| Formula | Symmetry | Functional | Result |
|---|---|---|---|
| Pd9AuAl2 | P4/mmm | DFT (r2SCAN) | DOS at the Fermi level (SOC included) 0.75 per eV per atom |
| trigonal W2MoTe2Se2S2 | #156 | r2SCAN+rVV10 | DOS at the Fermi level (SOC included) 0.04 per eV per atom |
| Hf2InP | R-3m | DFT (r2SCAN) | DOS at the Fermi level (SOC included) 0.28 per eV per atom |
| hexagonal Ti5BSb3 | #193 | DFT (r2SCAN) | DOS at the Fermi level (SOC included) 0.37 per eV per atom |
| orthorhombic La2PdPtZn4 | #38 | DFT (r2SCAN) | DOS at the Fermi level (SOC included) 0.46 per eV per atom |
| hexagonal Ta4C2SbP | #187 | DFT (r2SCAN) | DOS at the Fermi level (SOC included) 0.40 per eV per atom |
| tetragonal CoPt3 | #139 | DFT (r2SCAN) | DOS at the Fermi level (SOC included) 1.03 per eV per atom; cohesion energy calculated with SO coupling 5.10 eV atom⁻¹ |
| hexagonal Nb4AuAlC2 | #187 | DFT (r2SCAN) | DOS at the Fermi level (SOC included) 0.37 per eV per atom |
| rhombohedral SrNiIrCu | #160 | DFT (r2SCAN) | DOS at the Fermi level (SOC included) 0.46 per eV per atom |
| monoclinic Pt6Bi2P | #12 | DFT (r2SCAN) | DOS at the Fermi level (SOC included) 0.69 per eV per atom |
| orthorhombic SrIrPtAl5 | #44 | DFT (r2SCAN) | DOS at the Fermi level (SOC included) 0.39 per eV per atom |
| orthorhombic Ni5Pt3 | #65 | DFT (r2SCAN) | DOS at the Fermi level (SOC included) 1.26 per eV per atom; cohesion energy calculated with SO coupling 4.87 eV atom⁻¹ |
| orthorhombic La2AuSi | #38 | DFT (r2SCAN) | DOS at the Fermi level (SOC included) 0.82 per eV per atom |
| tetragonal YMg2Pt2 | #139 | DFT (r2SCAN) | DOS at the Fermi level (SOC included) 0.45 per eV per atom; cohesion energy calculated with SO coupling 4.46 eV atom⁻¹ |
| monoclinic FeCo2Pt6 | #12 | DFT (r2SCAN) | DOS at the Fermi level (SOC included) 0.68 per eV per atom; cohesion energy calculated with SO coupling 5.14 eV atom⁻¹ |
| monoclinic Pd3Cu4Au2 | #12 | DFT (r2SCAN) | DOS at the Fermi level (SOC included) 0.27 per eV per atom |